Calculated properties

| Compound | Space group | Theory | Result | measured |
|---|---|---|---|---|
| BaNb(BO3)2 | R-3 | r²SCAN shifted to the HSE06 gap | long-wavelength refractive index 1.91; electronic part of the relative permittivity (ε_el) 3.63; index of refraction at 589 nm 2.36; static electronic birefringence 0.202; birefringence Δn at 589 nm 1.054; energy at which direct absorption first reaches 1 per micrometre 1.99 eV | - |
| ordered Mg0.25Hg0.75Cl2 | R-3m | r²SCAN+rVV10 shifted to the HSE06 gap | long-wavelength refractive index 1.95; electronic part of the relative permittivity (ε_el) 3.82; index of refraction at 589 nm 2.01; static electronic birefringence 0.062; birefringence Δn at 589 nm 0.067; Abbe number 24 | - |
| MnSnI4 (manganese tin iodide) | C2/m | r²SCAN+U+rVV10 shifted to the HSE06 gap | long-wavelength refractive index 2.43; electronic part of the relative permittivity (ε_el) 5.91; index of refraction at 589 nm 2.64; static electronic birefringence 0.154; birefringence Δn at 589 nm 0.217; energy at which direct absorption first reaches 1 per micrometre 2.87 eV | - |
| Na2CoF4 (sodium cobalt fluoride) | Pbam | r²SCAN+U shifted to the HSE06 gap | long-wavelength refractive index 1.42; electronic part of the relative permittivity (ε_el) 2.02; index of refraction at 589 nm 1.43; static electronic birefringence 0.012; birefringence Δn at 589 nm 0.013; Abbe number 79 | - |
| PbCdNiO4 (lead cadmium nickel oxide) | Imma | r²SCAN+U shifted to the HSE06 gap | long-wavelength refractive index 2.20; electronic part of the relative permittivity (ε_el) 4.86; index of refraction at 589 nm 2.38; static electronic birefringence 0.107; birefringence Δn at 589 nm 0.104; energy at which direct absorption first reaches 1 per micrometre 2.32 eV | - |
| C10H10Cl4I2N2O2U | C2/m | r²SCAN shifted to the HSE06 gap + SOC | long-wavelength refractive index 1.79; electronic part of the relative permittivity (ε_el) 3.21; index of refraction at 589 nm 1.84; static electronic birefringence 0.347; birefringence Δn at 589 nm 0.381; Abbe number 22 | - |
| CdZn3Al8S16 | R3m | r²SCAN shifted to the HSE06 gap | long-wavelength refractive index 2.39; electronic part of the relative permittivity (ε_el) 5.73; index of refraction at 589 nm 2.48; static electronic birefringence 0.000; birefringence Δn at 589 nm 0.000; Abbe number 22 | - |
| distrontium silicate | P21/m | r²SCAN shifted to the HSE06 gap | long-wavelength refractive index 1.70; electronic part of the relative permittivity (ε_el) 2.88; index of refraction at 589 nm 1.71; static electronic birefringence 0.030; birefringence Δn at 589 nm 0.030; Abbe number 60 | Sr2SiO4 (phase not stated): refractive index = 1.722 (at 656.3 nm, least principal value) |
| sodium aluminum double tungstate | C2/c | r²SCAN shifted to the HSE06 gap | long-wavelength refractive index 1.84; electronic part of the relative permittivity (ε_el) 3.37; index of refraction at 589 nm 1.87; static electronic birefringence 0.041; birefringence Δn at 589 nm 0.043; Abbe number 39 | NaAlW2O8 (orthorhombic): refractive index = 1.702 (at 589 nm, greatest principal value) |
| calcite-type vanadium(III) borate | - | r²SCAN+U shifted to the HSE06 gap | long-wavelength refractive index 1.99; electronic part of the relative permittivity (ε_el) 3.95; index of refraction at 589 nm 2.05; static electronic birefringence 0.054; birefringence Δn at 589 nm 0.053; Abbe number 18 | - |
| Rb2HgPo | Fm-3m | r²SCAN shifted to the HSE06 gap + SOC | long-wavelength refractive index 2.73; electronic part of the relative permittivity (ε_el) 7.48; index of refraction at 589 nm 3.65; energy at which direct absorption first reaches 1 per micrometre 1.66 eV; theoretical absorption onset relative to the band gap 0.00 eV; energy at which direct absorption first reaches 10 per micrometre 1.84 eV | - |
| C22H20Ag2F6N4O6S2 | P-1 | r²SCAN+rVV10 shifted to the HSE06 gap | long-wavelength refractive index 1.72; electronic part of the relative permittivity (ε_el) 2.96; index of refraction at 589 nm 1.75; static electronic birefringence 0.291; birefringence Δn at 589 nm 0.333; Abbe number 28 | - |